At the r²SCAN level, TiNi4Pt in F-43m, #216 shows a Fermi-level density of states g(E_F) in the presence of SOC of 0.72 per eV per atom and a SOC-corrected cohesive energy of 5.07 eV per atom. According to r²SCAN, Sr2NiPt3Ge4 in P-4m2, #115 has a Fermi-level density of states g(E_F) in the presence of SOC of 0.47 per eV per atom. At the r²SCAN level, Pd7Ga2Sn in I4/mmm, #139 shows a Fermi-level density of states g(E_F) in the presence of SOC of 0.24 per eV per atom. At the r²SCAN level, CrCo2Pt3 in Cmmm, #65 shows a Fermi-level density of states g(E_F) in the presence of SOC of 0.58 per eV per atom and a SOC-corrected cohesive energy of 4.91 eV per atom.